Calculated properties

- KPrS2 [R-3m], holes: hybrid DFT (HSE06) Seebeck coefficient at 300 K (doping 1e+18 per cm³) 561 μV/K, Seebeck coefficient at 300 K (doping 1e+19 per cm³) 364 μV/K, Seebeck coefficient at 300 K (doping 1e+20 per cm³) 179 μV/K, Seebeck coefficient at 300 K (doping 1e+21 per cm³) 72 μV/K
- Nb4Co4Ga2BiSb [I-4, #82]: DFT (r2SCAN) (remark: without LO-TO splitting) highest zone-center phonon frequency 292 cm⁻¹